DFT results

DFT (PBEsol) run on VNbAs2Cl2 (P2/m) finished: cell volume V = 114.2 Å³, number of formula units Z = 1
r2SCAN+rVV10 run on RbNa5As2 (#71) finished: cell volume V = 503.4 Å³, number of atoms in the cell = 16
PET-MAD-S 1.6 (machine-learned potential) run on In3GaNAs3 (#1) finished: cell volume V = 186.9 Å³, number of formula units Z = 1
PET-OMat-S (machine-learned potential) run on Al2In2P3Sb (#25) finished: cell volume V = 204.3 Å³, number of formula units Z = 1